CsInSeCl2 (Pnma) | r2SCAN+rVV10 | crystal density 4.08 g/cm3 | signed distance to the hull of all other phases (positive above) 33 meV per atom | energy of cohesion 3.32 eV/atom
Co2Sc3F15 (P2/m) | r2SCAN+U | crystal density 2.80 g/cm3 | signed distance to the hull of all other phases (positive above) 24 meV per atom
hexagonal SrBe$_{3}$O$_{4}$ (P$\bar{6}$2c) | r²SCAN | crystal density 3.65 g/cm3 | energy of cohesion 6.06 eV/atom
Li2SnWO6 (R3) | PBE | crystal density 6.391 g/cm3 | average nearest-neighbor distance 1.954 Å | cell parameter a 5.184 Å | unit-cell edge length c 13.81 Å | average of the 3 shortest interatomic distances from the Sn site 2.044 Å
NiAs-type chromium(II) selenide (P6$_{3}$/mmc) | r²SCAN | crystal density 5.65 g/cm3 | signed distance to the hull of all other phases (positive above) 38 meV per atom | energy of cohesion 3.69 eV/atom | DOS(E$_{F}$) 0.31 per eV per atom [experimental value: density = 6.1 g/cm³ (hexagonal, 298 K)]
tetragonal Mn$_{2}$Co$_{5}$Sb (P4/mmm) | r²SCAN | crystal density 8.70 g/cm3 | energy of cohesion 4.18 eV/atom | DOS(E$_{F}$) 0.35 per eV per atom
tetragonal CaZn$_{2}$Ge$_{2}$ (I4/mmm) | r²SCAN | crystal density 5.47 g/cm3 | signed distance to the hull of all other phases (positive above) 23 meV per atom | energy of cohesion 2.93 eV/atom | DOS(E$_{F}$) 0.21 per eV per atom
tetragonal hafnium tetrafluoride (I4/mmm) | r²SCAN | crystal density 6.46 g/cm3 [experimental value: HfF4 (monoclinic, C2/c): density = 7.13 g/cm³]
HfGeTe4 (Pmn21) | r2SCAN+rVV10 | crystal density 6.71 g/cm3 | signed distance to the hull of all other phases (positive above) 21 meV per atom | energy of cohesion 3.97 eV/atom [experimental value: HfGeTe4 (orthorhombic, Cmc21): density = 7.35 g/cm³ (113 K, X-ray density)]
tetragonal LiBaCuS$_{2}$ (P4/nmm) | r2SCAN+rVV10 | crystal density 4.66 g/cm3 | signed distance to the hull of all other phases (positive above) 13 meV per atom | energy of cohesion 4.33 eV/atom
tetragonal spinel cadmium manganite | r2SCAN+U | crystal density 5.66 g/cm3 | signed distance to the hull of all other phases (positive above) -20 meV per atom
triclinic NbS$_{2}$Br$_{2}$ (P$\bar{1}$) | r2SCAN+rVV10 | crystal density 4.30 g/cm3 | signed distance to the hull of all other phases (positive above) -52 meV per atom | energy of cohesion 4.19 eV/atom
monoclinic Li$_{2}$TcO$_{3}$ (C2/m) | r²SCAN | crystal density 5.12 g/cm3 | signed distance to the hull of all other phases (positive above) 5 meV per atom | energy of cohesion 5.00 eV/atom
monoclinic NiS$_{3}$ (P2$_{1}$) | PBE | crystal density 2.69 g/cm3 | signed distance to the hull of all other phases (positive above) 32 meV per atom | energy of cohesion 3.68 eV/atom
ThCoSn (P-62m) | r²SCAN | crystal density 10.80 g/cm3 | signed distance to the hull of all other phases (positive above) -3 meV per atom | energy of cohesion 5.08 eV/atom | DOS(E$_{F}$) 0.27 per eV per atom
hexagonal Ti$_{3}$SnV$_{2}$S$_{4}$ (P$\bar{6}$m2), ISPIN = 1 | PBE | crystal density 5.36 g/cm3 | energy of cohesion 5.23 eV/atom | DOS(E$_{F}$) 0.94 per eV per atom
orthorhombic Tb$_{2}$Co$_{2}$Al (Immm) | r²SCAN | crystal density 8.19 g/cm3 | signed distance to the hull of all other phases (positive above) 11 meV per atom | DOS(E$_{F}$) 0.70 per eV per atom
cubic palladium (Fd$\bar{3}$m) | PBE | crystal density 10.88 g/cm3 | average nearest-neighbor distance 2.731 Å | cell parameter a 7.304 Å | average distance from the Pd site to its first coordination shell 2.856 Å [experimental value: Pd (Fm-3m): density = 12 g/cm³ (near STP)]
triclinic Na$_{3}$Ni$_{3}$PtO$_{8}$ (P$\bar{1}$) | r2SCAN+U | crystal density 5.80 g/cm3 | signed distance to the hull of all other phases (positive above) -4 meV per atom | DOS(E$_{F}$) 0.05 per eV per atom
CuAl (P213) | r²SCAN | crystal density 5.64 g/cm3 | energy of cohesion 3.91 eV/atom | DOS(E$_{F}$) 0.244 per eV per atom [experimental value: CuAl (η, C2/m): density = 5.31 g/cm³]
cubic WSTe (F$\bar{4}$3m) | PBEsol | crystal density 8.706 g/cm3 | average nearest-neighbor distance 2.515 Å | cell parameter a 10.16 Å | average of the 3 shortest interatomic distances from the W site 2.365 Å
tetragonal CaMg$_{4}$Sn$_{2}$Ge (P4/mmm) | r²SCAN | crystal density 3.74 g/cm3 | signed distance to the hull of all other phases (positive above) 55 meV per atom | energy of cohesion 2.79 eV/atom | DOS(E$_{F}$) 0.21 per eV per atom
orthorhombic KSrNi$_{2}$N$_{2}$ (Pmmm) | r2SCAN+rVV10 | crystal density 4.20 g/cm3 | energy of cohesion 4.09 eV/atom
tetragonal La$_{2}$MgO$_{2}$Se$_{2}$ (P4$_{2}$/nmc) | PBE | crystal density 5.27 g/cm3 | signed distance to the hull of all other phases (positive above) 35 meV per atom | energy of cohesion 5.63 eV/atom
orthorhombic MoMn$_{2}$B$_{4}$ (Immm) | r²SCAN | crystal density 6.92 g/cm3 | signed distance to the hull of all other phases (positive above) 12 meV per atom | energy of cohesion 5.71 eV/atom | DOS(E$_{F}$) 0.32 per eV per atom
trigonal CsBi$_{2}$ClF$_{6}$ (P$\bar{3}$m1) | r2SCAN+rVV10 | crystal density 6.57 g/cm3 | signed distance to the hull of all other phases (positive above) 48 meV per atom | energy of cohesion 3.81 eV/atom
monoclinic sodium europium molybdate (C2/m) | r²SCAN | crystal density 4.10 g/cm3 | signed distance to the hull of all other phases (positive above) 71 meV per atom | energy of cohesion 5.51 eV/atom
orthorhombic Tl$_{2}$GeI$_{4}$ (Pbca) | r2SCAN+rVV10 | crystal density 5.82 g/cm3 | signed distance to the hull of all other phases (positive above) 54 meV per atom | energy of cohesion 2.58 eV/atom
D023 hafnium trialuminide (I4/mmm) | PBEsol | crystal density 6.43 g/cm3 | DOS(E$_{F}$) 0.29 per eV per atom [experimental value: density = 6.31 g/cm³ (X-ray)]
NiRhIr2 (P4/nmm) | r²SCAN | crystal density 17.06 g/cm3 | signed distance to the hull of all other phases (positive above) 23 meV per atom | energy of cohesion 6.09 eV/atom | DOS(E$_{F}$) 1.07 per eV per atom
Zn4TlAs3 (Amm2) | r²SCAN | crystal density 6.43 g/cm3 | signed distance to the hull of all other phases (positive above) 26 meV per atom | energy of cohesion 2.24 eV/atom
tetragonal TiTaN$_{2}$ (I4$_{1}$/amd) | r²SCAN | crystal density 10.58 g/cm3 | signed distance to the hull of all other phases (positive above) 148 meV per atom | energy of cohesion 7.06 eV/atom | DOS(E$_{F}$) 0.41 per eV per atom